{"compound": "Na2RuBr6", "space_group": "P2_1/c", "method": "r2SCAN+rVV10", "highest spin moment in any atom-centred sphere [Bohr magnetons]": 1.38, "energy difference E_non-AM − E_AM between the most stable non-altermagnetic and altermagnetic orders [meV per magnetic atom]": -2.0}
{"compound": "NbVAl", "space_group": "Imma", "method": "r²SCAN", "highest spin moment in any atom-centred sphere [Bohr magnetons]": 0.77}
{"compound": "Mn3GeC", "space_group": "Pm-3m", "method": "r²SCAN", "highest spin moment in any atom-centred sphere [Bohr magnetons]": 3.00}
{"compound": "La4Mg3Fe", "space_group": "P4/mmm", "method": "r²SCAN", "highest spin moment in any atom-centred sphere [Bohr magnetons]": 3.06}
{"compound": "Ca2CrNbO6", "space_group": "I4/m", "method": "r2SCAN+U", "highest spin moment in any atom-centred sphere [Bohr magnetons]": 2.35}
{"compound": "KAgCrCl6", "space_group": "C2", "method": "r2SCAN+U+rVV10", "highest spin moment in any atom-centred sphere [Bohr magnetons]": 2.69}
{"compound": "Ti3CoRh2", "space_group": "P4/mmm", "method": "r²SCAN", "highest spin moment in any atom-centred sphere [Bohr magnetons]": 1.59}
{"compound": "RbCePo2", "space_group": "P63/mmc", "method": "r2SCAN+rVV10", "highest spin moment in any atom-centred sphere [Bohr magnetons]": 1.06}